First-principles data

HSE predicts that trigonal Ti-Ni-Zn-Al compound Ti2Ni4ZnAl (No. 164) has a bulk modulus K of 166 GPa.

r²SCAN gives the (110) triclinic Br2Ca3O4Si surface (No. 2) (film 8.8 angstroms in thickness) a theoretical smallest direct gap of 4.153 eV.

r2SCAN+rVV10 predicts that orthorhombic rubidium potassium telluride (RbK2Te3) (No. 63) has a wavelength at the reflectance minimum of 440 nm and a reflectance at the local minimum of the reflection spectrum of 13 %.

PET-OMAD-S (machine-learned potential) predicts that trigonal La-Ag-In compound La2AgIn3 (No. 156) has an elastic stiffness constant C44 of 36.39 GPa, a Poisson's ratio (Voigt–Reuss–Hill average) of 0.281, a polycrystalline P-wave velocity of 3.525 km s⁻¹, a polycrystalline transverse sound velocity of 1.946 km s⁻¹ and a Debye temperature ΘD from the average sound velocity of 216.6 K.

DFT-LDA predicts that Zr6BSi2 (P-62m) (on the lattice of Ti6BSi2) has a density of states N(E) averaged over approximately EF ± 0.2 eV of 0.826 states/eV per atom.

r²SCAN predicts that Y2CrO6 (I-42m) (remark: signs depend on the cell's orientation) has a Pockels coefficient r63 of 1.90 pm/V and a Pockels coefficient r41 of 1.58 pm/V.

r2SCAN+rVV10 predicts that KCu2RuBr8 (P-1) has a net spin moment of 0.00 μ_B/atom.

r²SCAN gives cubic Zr-Ti-Ir compound ZrTiIr6 (No. 225) (-0.8% strain applied along the [001] axis) a volumetric mass density of 17.99 g cm⁻³, a mean nearest-neighbour (NN) spacing of 2.758 Å, a min. Ir–1NN distance of 2.758 Å, a maximum first-shell bond length around iridium of 2.773 Å and an average Poisson strain of 0.273 %.

r²SCAN predicts that ThPt2Ge2 (P4/nmm) has a N_6d(EF) of Th in states/(eV·Th atom) of 0.35, a N_5f(EF) of Th in states/(eV·Th atom) of 0.22, a N_5d(EF) of Pt in states/(eV·Pt atom) of 0.23, a N_4s(EF) of Ge in states/(eV·Ge atom) of 0.056 and a N_4p(EF) of Ge in states/(eV·Ge atom) of 0.22.

Measurements on CaMgO4Si (Pnma) find a density of 3.046 g/cm³ (monticellite, 298 K). r²SCAN predicts that orthorhombic CaMgO4Si (No. 62) has an energy above the convex hull of 45 meV per atom, an atomization energy per atom of 6.00 eV per atom and a volumetric mass density of 3.28 g cm⁻³.

HISS+SOC predicts that a slab cut parallel to the (110) plane of Ta-Ni-Ga compound TaNiGa (≈12 Å thick, Ga → Al substitution at the outermost Ga sites) has a density of states N(E) averaged over approximately EF ± 0.2 eV of 0.376 states/eV per atom.

r2SCAN+rVV10 gives K3SbS3 (P213) a ⟨q_Bader⟩(K) of 0.81 e, a ⟨q_Bader⟩(Sb) of 1.05 e and a ⟨q_Bader⟩(S) of -1.16 e.

r²SCAN gives hexagonal Zr-Pd-Zn compound ZrPdZn (No. 194) a nearest-neighbour Pd–Zn distance of 2.61 Å and a dNN(Zr–Zr) of 2.81 Å.

r²SCAN predicts that orthorhombic thallium copper tin sulfide (Tl2Cu2SnS4) (No. 72) has an energy above the convex hull of 35 meV per atom, an atomization energy per atom of 3.42 eV per atom, a volumetric mass density of 6.28 g cm⁻³ and a formation enthalpy with spin-orbit coupling of -0.377 eV per atom.

r²SCAN gives tetragonal neodymium iron silicide (NdFeSi) (No. 129) a ⟨q_Bader⟩(Nd) of 1.27 e, a ⟨q_Bader⟩(Fe) of -0.12 e and a ⟨q_Bader⟩(Si) of -1.15 e.

r²SCAN gives cubic Br3Li13N10P4 (No. 225) an energy separation ΔE to the next valence band of 0.09 eV.

HSE predicts that tetragonal barium zinc nitride (Ba2ZnN2) (No. 139) has a theoretical band gap of 1.28 eV.

r2SCAN+rVV10 gives Bi4GeTe7 (P-3m1) a n(Te 5s) per atom summed over filled states of 1.9, an occupied Te 5s band center relative to the valence band maximum of -10.86 eV, a n(Te 5p) per atom summed over filled states of 4.3 and an occupied Te 5p band center relative to the valence band maximum of -2.37 eV.

HSE gives orthorhombic Hf-Ta-Zn compound HfTaZn (No. 46) an E_f of -0.01 eV per atom.

r2SCAN+U and PBEsol+U gives tetragonal tungsten molybdenum oxide (WMo2O6) (No. 136) a frequency ω of the strongest infrared-active mode of 602 1/cm, an integrated IR intensity (strongest peak) of 3648 km/mol, a total integrated IR intensity of 11681 km/mol and a highest LO frequency of the IR-active modes of 753 1/cm.

r2SCAN+rVV10 gives Al(110) [Fm-3m] deposited on Co2FeSi(110) [Fm-3m] a work per unit area to separate the interface into two free surfaces of 3.23 J/m², a minimum atom–atom distance between film and substrate of 2.43 Å and an interfacial contact potential of -0.805 eV.

Experimentally, AsBiO4 (P21/c) has a density of 7.01 g/cm³ (rooseveltite). r²SCAN predicts that monoclinic AsBiO4 (No. 14) has a volumetric mass density of 7.14 g cm⁻³, an energy above the convex hull of competing phases of -135 meV per atom and an atomization energy per atom of 4.18 eV per atom.

r²SCAN predicts that orthorhombic rubidium nickel sulfide (Rb2NiS2) (No. 71) has a lattice parameter along the a axis of 3.450 Å, a b of 7.307 Å, a c lattice constant of 9.864 Å, a volumetric mass density of 3.923 g cm⁻³, a mean nearest-neighbour (NN) spacing of 2.697 Å and a minimum atomic pair distance r_min of 2.252 Å.

r²SCAN predicts that cubic Mg-Zr-Fe compound MgZrFe4 (No. 216) has a max. atomic moment of 2.51 Bohr magnetons, a spontaneous magnetization of 1.07 T, a spin polarization ratio at the Fermi energy (absolute value) of 70 % and a ferromagnetic stabilization energy relative to the lowest competing magnetic order of 65 meV per magnetic atom.